Simulation summary

Calculations on cubic Cs4AuI3 [Pm-3m, No. 221] with DFT (PBE) yield a crystal density of 3.91 g/cm3, an E_compound − E_competing phases of 8 meV per atom and an E_coh of 2.48 eV atom⁻¹.
Calculations on orthorhombic Y2InN3 [Immm, No. 71] with DFT (PBEsol) yield a G_Hill of 98.67 GPa, a Hill Young's modulus EH of 247.8 GPa, a νH of 0.256, a speed of sound (longitudinal, polycrystalline) of 6.686 km/s and a polycrystalline transverse sound velocity of 3.830 km/s.